First-principles data

trigonal V2C (P-3m1) was studied in r2SCAN, where its bulk resistivity at room temperature equals 24.0 μΩ cm.